Task: estimate the GFN1-xTB (tight binding) result for WNbS2Se2 in #164 (remark: doubtful: it relaxed to a cell whose proportions differ from the given one's by over 8%).
Answer: volume of the conventional unit cell (12 atoms) 207.9 Å³

Task: estimate the DFT-r2SCAN result for LaOsSi in P4/nmm.
Answer: volume of the conventional unit cell (Z = 2) 130.7 Å³ and volume per atom 21.79 Å³

Q: What does DFT-r2SCAN give for Ni31Si12 in P321?
A: The volume of the conventional unit cell is 457.9 Å³ and the number of atoms in the cell is 43.

Task: estimate the MACE-MPA-0 (machine-learned potential) result for InAlPSb in #6.
Answer: volume of the conventional unit cell 220.2 Å³, number of formula units Z 2 and volume per atom 27.53 Å³

Task: estimate the DFT-PBEsol result for SnCuRhTi in #216.
Answer: volume of the conventional unit cell (Z = 4) 241.8 Å³

Task: estimate the SevenNet-0 (machine-learned potential) result for CaZnTeO5 in C2/c.
Answer: volume of the conventional unit cell (Z = 4) 435.2 Å³

Q: What does PET-MAD-S 1.6 (machine-learned potential) give for SnPd4Zr4GeSi2 in #6?
A: The volume of the conventional unit cell is 234.0 Å³ and the number of formula units Z is 1.

Task: estimate the r²SCAN+rVV10 result for BiBeP in #57.
Answer: volume of the conventional unit cell 276.4 Å³ and number of atoms in the cell 12

Q: What does rev-vdW-DF2 give for orthorhombic silicon disulfide in #72 (remark: doubtful: it relaxed to a cell whose proportions differ from the given one's by over 8%)?
A: The volume of the conventional unit cell (Z = 4) is 288.7 Å³.

Q: What does SevenNet-l3i5+D3(BJ) (machine-learned potential) give for ZnBeIBr3 in #1?
A: The volume of the conventional unit cell (6 atoms) is 176.8 Å³ and the volume per atom is 29.46 Å³.

Task: estimate the r²SCAN+rVV10 result for RbKPb2Cl6 in Amm2.
Answer: volume of the conventional unit cell 661.6 Å³, number of formula units Z 2 and volume per atom 33.08 Å³

Task: estimate the DFT-PBE result for HgCsI in #194.
Answer: volume of the conventional unit cell (Z = 2) 304.1 Å³

Q: What does DFT-HSE06 give for Ti4CN2 in #119?
A: The volume of the conventional unit cell is 151.4 Å³ and the number of formula units Z is 2.

Q: What does DFT-r2SCAN give for TiCaB4 in #191?
A: The volume of the conventional unit cell (6 atoms) is 61.05 Å³.

Q: What does OFR2 give for A15 niobium-tin in #223?
A: The volume of the conventional unit cell is 146.4 Å³ and the number of formula units Z is 2.

Q: What does DFT-r2SCAN give for Sc2La3 in #166?
A: The volume of the conventional unit cell (hexagonal axes) is 478.9 Å³ and the number of atoms in the cell is 15.